Computed values

r²SCAN+rVV10 gives orthorhombic Cu$_{2}$La$_{3}$Te$_{7}$ in Ama2, orthorhombic a volume of 31 Å³ per atom. r2SCAN meta-GGA gives hexagonal Al$_{12}$Pt$_{7}$Y$_{2}$ in P$\bar{6}$, hexagonal a reflectance (450 nm) of 48 %, a reflectance (550 nm) of 51 %, a reflectance (633 nm) of 54 % and a reflectance (650 nm) of 55 %. DFT (PBEsol) predicts that hexagonal Ba$_{2}$Ga$_{3}$Si in P6/mmm, hexagonal (remark: without LO-TO splitting) has a top optical phonon of 316 cm⁻¹. r2SCAN meta-GGA predicts that a (01$\bar{1}$8) slab of rhombohedral CaHf$_{3}$N$_{4}$ in R$\bar{3}$m, rhombohedral (remark: on (01−18), with the saddle 0.62 eV below the gas) has a barrier to splitting gaseous H2O in r2SCAN of 0.00 eV. r2SCAN meta-GGA gives tetragonal AlV$_{2}$W in P4/mmm, tetragonal an interband ε2 (0.5 eV) of 10, an interband ε2 (0.75 eV) of 32, an interband ε2 (1 eV) of 45, an interband ε2 (1.25 eV) of 46, an interband ε2 (1.5 eV) of 36 and an interband ε2 (2 eV) of 35. r²SCAN with HSE06 band edges predicts that interstitial H in Bi12SnO20 in I23 (in the growth that favours it most) has a formation energy with Fermi level at valence band top (charge +1) of -1.60 eV and a formation energy with Fermi level at valence band top (charge -1) of 4.21 eV. r2SCAN meta-GGA gives RhPtSn4 in P4/mmm a reflectance (450 nm) of 56 %, a reflectance (550 nm) of 55 %, a reflectance (633 nm) of 51 % and a reflectance (650 nm) of 51 %. r²SCAN+rVV10 gives the CdTe(110)/Ag$_{2}$BaGeS$_{4}$(001) interface a work of separation of 0.40 J/m², a shortest distance across of 2.65 Å and an interface dipole of 0.10 eV. r²SCAN+rVV10 gives Sr3P2S8 in R-3c a nearest neighbours (P–S) of 2.04 Å and a nearest neighbours (Sr–S) of 2.94 Å. r²SCAN with HSE06 band edges gives Li$_{\mathrm{Cd}}$ in tetragonal CdMg$_{2}$S$_{4}$Zn in I$\bar{4}$2m, tetragonal (in the growth that favours it most) (remark: further charges may be stable) a formation energy with Fermi level in mid gap of 0.29 eV. r²SCAN + spin-orbit coupling gives orthorhombic MnRh$_{6}$Sc$_{5}$ in Immm, orthorhombic a spin magnetisation of 0.28 T. r2SCAN meta-GGA gives monoclinic MgS$_{6}$Sc$_{5}$ in C2/m, monoclinic a unscreened plasma energy of free electrons of 3.76 eV, a least unscreened plasma energy over polarisations of 2.92 eV, a lowest plasmon of 2.60 eV, a width of clear window above plasmon of 1.26 eV, a plasmonic quality −ε1/ε2 at 633 nm of 2.1 and a sunlight absorbed by an opaque piece of 33 %. r2SCAN meta-GGA predicts that orthorhombic CuGa$_{3}$Sc$_{4}$ in Pmm2, orthorhombic has a field gradient Vzz (Cu) of 4.45 ×10²¹ V/m², a field gradient's asymmetry (Cu) of 0.19, a quadrupole coupling size (Cu) of 23.6 MHz and a highest NQR line (Cu) of 11.9 MHz. r²SCAN+rVV10 predicts that the CuInSe$_{2}$(101)/Al$_{5}$C$_{3}$N(0001) interface has a work of separation of 0.605 J/m², a shortest distance across of 1.99 Å and an interface dipole of 0.791 eV. r²SCAN+rVV10 predicts that a-S-Si-Ge-Te (26 at.% Si, 12 at.% Ge and 9 at.% Te, balance S) (remark: a learned potential made the glass) has a density of 2.558 g/cm³, a Young's modulus of 14.583 GPa, a mean coordination of 2.737, a mean bond length of 2.267 Å and a formation energy of -0.453 eV/atom. r2SCAN meta-GGA gives cubic OS$_{3}$Zn$_{4}$ in P$\bar{4}$3m, cubic an electron Frohlich coupling of 0.604, an electron polaron binding of 29 meV, an electron polaron mass of 0.22 m_e, a hole Frohlich coupling of 1.27, a hole polaron binding of 62 meV and a hole polaron mass of 1.2 m_e. r2SCAN meta-GGA gives monoclinic CaGeS$_{2}$ in Pm, monoclinic an energy of formation of -1.3 eV per atom. r2SCAN meta-GGA gives Ba5Ga2Al3Sn in P-6m2 a quadrupole coupling size (Al) of 3.91 MHz, a highest NQR line (Al) of 1.11 MHz, a field gradient Vzz (Sn) of 1.72 ×10²¹ V/m² and a field gradient's asymmetry (Sn) of 0.00. r²SCAN+U+rVV10 shifted to the HSE06 gap predicts that monoclinic Cl$_{6}$Co$_{2}$Zn in C2/c, monoclinic has a refractive index at long wavelengths of 1.76, an electronic permittivity of 3.11, a refractive index at 589 nm of 1.79, a birefringence at long wavelengths of 0.041, a birefringence at 589 nm of 0.044 and a Abbe number of 35. r2SCAN meta-GGA gives Ir4Ge3B in Pm a density of 14.47 g/cm³, an energy above competing phases of 116 meV/atom, a cohesive energy of 6.00 eV/atom and a states at Fermi level of 0.27 per eV per atom. DFT (PBEsol) predicts that In2Ga3AlSb6 in P3m1 has a lowest optical phonon at the zone centre (negative if imaginary) of 24.62 cm⁻¹, a mean lattice thermal conductivity at 300 K of 9.637 W/(m K), a lattice thermal conductivity across the c axis at 300 K of 10.99 W/(m K) and a mean lattice thermal conductivity at 300 K with a single isotope of each element of 9.739 W/(m K). HSE06+D3(BJ) gives SbTeSe4 in C2 a calculated band gap of 0.0 eV. r2SCAN meta-GGA predicts that rhombohedral Al$_{2}$La$_{4}$Mg in R$\bar{3}$m, rhombohedral has a reflectance (450 nm) of 60 %, a reflectance (550 nm) of 56 %, a reflectance (633 nm) of 54 % and a reflectance (650 nm) of 54 %. r²SCAN with HSE06 band edges predicts that the largely disordered BaRu–a-ZrO$_{2}$ interface, interfacial oxygen 7 nm⁻² (remark: a learned potential made the glass; doubtful) has a hole barrier of 4.31 eV. r2SCAN meta-GGA predicts that Ba2Ga6O11 in Pnnm has a hole mass (along a) of 5.2 m_e and a hole mass (along c) of 21 m_e. r2SCAN meta-GGA gives ScGaAl3N5 in Imm2 an energy of formation of -1.4 eV per atom. r2SCAN meta-GGA predicts that orthorhombic InLaSr in Pnma, orthorhombic has an energy of formation of -0.5 eV per atom. HSE06 hybrid DFT gives N$_{\mathrm{O}}$ in monoclinic FLuO$_{3}$Se in P2$_{1}$/m, monoclinic (site 2e at 0.08 0.25 0.47) a transition level above valence band (+1/0) of 2.07 eV, a transition level below conduction band (+1/0) of 3.34 eV, a transition level above valence band (0/-1) of 2.49 eV and a transition level below conduction band (0/-1) of 2.92 eV. B1WC predicts that rhombohedral HS$_{2}$V in R3m, rhombohedral (+2% uniaxial strain along [1-100]) has a calculated smallest direct gap of 3.075 eV. r2SCAN meta-GGA predicts that tetragonal CaIr$_{5}$Ti$_{4}$ in P4/mmm, tetragonal has a volume of 16 Å³ per atom. r²SCAN+SOC gives neutral V$_{\mathrm{La}}$ in trigonal In$_{3}$IrLa$_{3}$Sn$_{2}$ in P31m, trigonal (27-atom cell, from the pure elements) (remark: doubtful: it includes the strain energy of another functional's geometry) a defect formation energy of 3.2 eV. r2SCAN meta-GGA predicts that trigonal IrRh$_{2}$ in P$\bar{3}$m1, trigonal has a calculated band gap of 0.0 eV.